Simulation summary

Q: What does r2SCAN+rVV10 give for tetragonal TlBa8Ag7Te8F8 [I-4m2]?
A: The conventional cell volume is 1617 Å³ and the number of formula units Z is 2.

Task: estimate the r2SCAN+rVV10 result for rhombohedral Zr4P3Te2 [R-3m].
Answer: conventional cell volume (hexagonal axes) 599.9 Å³ and number of formula units Z 3

Task: estimate the r2SCAN+rVV10 result for KLi2AcSb2 [P-3m1].
Answer: conventional cell volume (Z = 1) 179.5 Å³ and volume per atom 29.91 Å³

Task: estimate the r2SCAN meta-GGA result for PdClF2 [P1].
Answer: conventional cell volume 124.8 Å³, number of formula units Z 2 and volume per atom 15.60 Å³

Task: estimate the DFT-LDA result for orthorhombic AuGaBr4 [Cmmm].
Answer: conventional cell volume 308.5 Å³, number of formula units Z 2 and volume per atom 25.71 Å³

Q: What does r2SCAN meta-GGA give for monoclinic InAl4AsPSb3 [Cm]?
A: The conventional cell volume is 539.8 Å³ and the number of atoms in the cell is 20.

Task: estimate the PET-OMAD-S (machine-learned potential) result for GeSi7 [R3m].
Answer: conventional cell volume (hexagonal axes) 487.6 Å³ and number of formula units Z 3

Q: What does r2SCAN+D3(BJ) give for ZnPSe2S [P-1]?
A: The conventional cell volume is 216.9 Å³, the number of formula units Z is 2 and the volume per atom is 21.69 Å³.

Task: estimate the r2SCAN+rVV10 result for tetragonal Ga2SSe2 [I4_1md].
Answer: conventional cell volume (20 atoms) 539.2 Å³

Task: estimate the r2SCAN meta-GGA result for Pd6Ag5Sb [Immm].
Answer: conventional cell volume 393.4 Å³ and number of formula units Z 2

Q: What does r2SCAN meta-GGA give for tetragonal Hf2CN [P4/mmm]?
A: The conventional cell volume is 48.08 Å³, the number of atoms in the cell is 4 and the volume per atom is 12.02 Å³.

Task: estimate the DFT (PBEsol) result for Y2Co3Al [R-3m].
Answer: conventional cell volume (hexagonal axes) 276.3 Å³ and number of atoms in the cell 18